Computed values

CdCN2 (cadmium carbodiimide) in R-3m, -0.8% equibiaxial strain in (11-20) by SevenNet-l3i5+D3(BJ) (machine-learned potential) -> strain energy per atom 0.841 meV per atom, mean in-plane normal stress in the tension-positive convention -1.259 GPa
Ta2ScC3 in P-3m1 by r²SCAN -> energy released on reaction with solid magnesium 0.00 eV per Mg atom, first-step mass gain due to Mg uptake 0.0 %
AlNi2Hf2 in Cmmm by r²SCAN -> Vzz(Hf) -8.27 ×10²¹ V/m², asymmetry parameter η of the Hf EFG tensor 0.56, Hf quadrupolar coupling constant CQ (absolute value) 674 MHz, Hf NQR frequency ν_NQR (highest line) 140 MHz, Vzz(Ni) 6.69 ×10²¹ V/m², asymmetry parameter η of the Ni EFG tensor 0.20
Ni8Ti7TaO24 in R3, double counting: following, kelvin: 600 by r²SCAN+DMFT at 600 K, paramagnetic, with an assumed rate for phonons (remark: with mostly assumed scattering) -> electrical resistivity ρ of the paramagnetic phase at 600 K from DMFT 1980 micro-ohm cm, paramagnetic DMFT Seebeck coefficient at 600 K -164 μV/K
PtTi2C in R-3m by r²SCAN -> atomic volume 13.1 Å³/atom
RhCoBaO6 in P1 by r²SCAN+U -> vib. free energy (50 K) 67 meV per atom, vib. free energy (100 K) 65 meV per atom, vib. free energy (200 K) 55 meV per atom, vib. free energy (298 K) 38 meV per atom, vib. free energy (600 K) -50 meV per atom, vib. free energy (1000 K) -223 meV per atom
FeVLiSi in F-43m by r²SCAN shifted to the HSE06 gap -> α_direct at λ = 589 nm 100 per μm, ideal solar cell efficiency η (thickness L = 0.5 μm, direct absorption) 16.3 %
CdSr2Br6 in P-3 by r²SCAN+rVV10 -> magnetic moment per atom 0.00 μB per atom
Ho2SrS4 in Pnma by r²SCAN -> energy spacing of the two uppermost valence bands 0.06 eV
KNaS in Pnma, electrons by r²SCAN with spin–orbit coupling -> Seebeck coefficient α for a doping density of 1e+18/cm³ at 600 K -435 μV/K, Seebeck coefficient α for a doping density of 1e+19/cm³ at 600 K -242 μV/K, Seebeck coefficient α for a doping density of 1e+20/cm³ at 600 K -87 μV/K
In2Ti6N in I4/mmm by r²SCAN -> formation energy -0.62 eV per atom
Zn2NiCa8 in C2/m by r²SCAN -> partial DOS of Ca 3d states at EF per eV and Ca atom 0.58, partial DOS of Ni 3d states at EF per eV and Ni atom 0.14, partial DOS of Zn 3d states at EF per eV and Zn atom 0.004
Al4ZnAg in C2/m by r²SCAN -> width of the hyperbolic frequency range 0.00 eV, ⟨ε2^inter⟩ (800–2500 nm) 57
Ta2Mg3O8 in C2/c, hole-type charge carriers by HSE06 with spin–orbit coupling -> Seebeck coefficient α for a doping density of 1e+18/cm³ at 900 K 840 μV/K, Seebeck coefficient α for a doping density of 1e+19/cm³ at 900 K 641 μV/K, Seebeck coefficient α for a doping density of 1e+20/cm³ at 900 K 443 μV/K, Seebeck coefficient α for a doping density of 1e+21/cm³ at 900 K 245 μV/K
Zn4Ir4Ba3 in I-43m by r²SCAN -> DOS(EF) (with SOC) 0.07 per eV per atom
CsAsO2 (caesium metaarsenite) in P3_121 by SevenNet-0 (machine-learned potential) -> formation energy -1.41 eV per atom
InGaZnO4 in P2/m, Al on Ga's site next to Al on Ga's site, an ordered alloy by HSE06 -> binding energy Eb (EF at the VBM, isolated defects minus complex) -0.01 eV, binding energy Eb (EF at midgap, isolated defects minus complex) -0.01 eV, binding energy Eb (EF at the CBM, isolated defects minus complex) -0.01 eV, binding energy Eb (neutral defects, isolated defects minus complex) -0.01 eV
Cu4AuGa2 in Immm by r²SCAN -> partial DOS of Cu 3d states at EF per eV and Cu atom 0.11, partial DOS of Au 5d states at EF per eV and Au atom 0.091, partial DOS of Ga 4s states at EF per eV and Ga atom 0.094, partial DOS of Ga 4p states at EF per eV and Ga atom 0.40
SnTi2Hf in Pmmm by HSE06 -> electronic density of states near the Fermi level (within about 0.2 eV) 0.583 states/eV per atom, mean carrier speed at the Fermi energy 4.023 10⁵ m/s, polycrystalline shear modulus in the Voigt-Reuss-Hill approximation 63.53 GPa, modulus of elasticity (Hill average) 161.9 GPa, Hill-averaged Poisson ratio 0.274, vL (polycrystal) 4.908 km/s
Al2Ti4CO in P-3m1 by r²SCAN -> atomic volume 13.4 Å³/atom
BaVO6As(010) surface in P2_1/c, top layer O, then Ba by r²SCAN -> surface energy γ 0.57 J m-2
AgCu4Sc5 in P4/mmm by r²SCAN -> CIE L* 68, CIELAB a* 8, yellowness (b*) 10, C*ab 13
TbRbSe2(0001) surface in R-3m, top layer a half-occupied layer of Rb, then Se, from the bulk band edges by HSE06 (remark: The ionisation energy lies outside the usual range, so it may be wrong; 4f levels left out) -> surface IP 2.06 eV
NaCl(110)/Bi2O2Se(112) interface, fit 3 by r²SCAN+rVV10 -> work of separation per unit area 0.621 J m-2, shortest nearest-neighbor distance across the interface 2.45 Å, dipole-induced potential shift at the interface 0.560 eV
K2PbPuCl8 in P2/m by r²SCAN+U -> energy above the ground-state hull 65 meV per atom, volumetric mass density 3.30 g cm⁻³
spinel SnInCuS4 in Imma, at a temperature of 600 K by r²SCAN -> percentage ratio of third-order to harmonic forces under classical thermal sampling 27, 4ph percentage of the scattering rate of heat-carrying modes 19, percentage contribution of tunneling to thermal conductivity 14
RuAsTe in P2_1 by r²SCAN -> electron mass parallel to the b-axis 1.2 m_e, electron effective mass in a direction tilted 6 degrees from the a axis 1.4 m_e, electron effective mass at 6° from the normal to the ab plane 2.2 m_e
ZnAg2GeTe4 in I-4 by Boltzmann equation in r²SCAN+rVV10 -> coherence fraction κC/(κP + κC) at 300 K from r2SCAN BTE calculations 7.48 %, κL,max/κL,min at 300 K (r2SCAN, BTE) 1.07, lowest principal lattice thermal conductivity at 300 K from the phonon Boltzmann equation with r2SCAN force constants 1.16 W/m-K, average phonon linewidth-to-frequency ratio at 300 K from the Boltzmann transport equation with r2SCAN 3.99 %, direction-averaged lattice thermal conductivity κL at 300 K from dispersion-corrected r2SCAN 1.2 W/m-K
MoW2Se2S4 in P-6m2 by r²SCAN+rVV10 -> computed Eg^dir 1.28 eV, computed band gap in the presence of spin-orbit coupling 1.07 eV
AlCr3Hf2 in R-3m by r²SCAN -> average Cr spin magnetic moment within the atomic sphere 2.67 μB
MgFe6Ge4, (0001) film, about 13 Å thick (on the ordered crystal's own axes), with Sn for the outermost Ge by PBEsol+DMFT -> maximum long-time d-shell magnetic moment in the paramagnetic phase 1.609 μB, largest instantaneous d-shell moment m_inst 2.239 μB, mass enhancement factor 3.411
alpha-aluminium oxide in R-3c, La_Al–V_O complex by HSE06 -> binding energy Eb (La_Al^0 + V_O^2+ ⇌ (La_Al-V_O)^2+, isolated defects minus complex) 2.60 eV, binding energy Eb (La_Al^0 + V_O^+ ⇌ (La_Al-V_O)^+, isolated defects minus complex) 1.86 eV, binding energy Eb (La_Al^0 + V_O^0 ⇌ (La_Al-V_O)^0, isolated defects minus complex) 1.23 eV, binding energy Eb (La_Al^0 + V_O^- ⇌ (La_Al-V_O)^-, isolated defects minus complex) 2.16 eV, binding energy Eb (La_Al^0 + V_O^2- ⇌ (La_Al-V_O)^2-, isolated defects minus complex) 2.08 eV